First-principles data

| formula | space group | system | theory | cell volume per atom [Å3/atom] |
|---|---|---|---|---|
| Heusler Co₂TiAl | - | - | PBE0 | 13 |
| Ir1 O6 Rh1 Sr1 | P312 | - | r²SCAN | 14 |
| Sc1 Se3 Tl3 | P2₁/m | - | r2SCAN+rVV10 | 29 |
| Co1 Ir1 Ni2 Si6 V2 | Pc | (2+2) SL | GGA-PBEsol | 14 |